{"formula": "monoclinic PbKCsO₃", "sg": "P2₁/m, #11", "xc": "DFT-PBEsol", "cell volume [Å³]": 243.5, "number of formula units Z": 2, "volume per atom [Å³]": 20.29}